Simulation summary

* tetragonal BaSnTe2 (P4/mmm, no. 123): r2SCAN+rVV10 electron band mass 0.18 m_0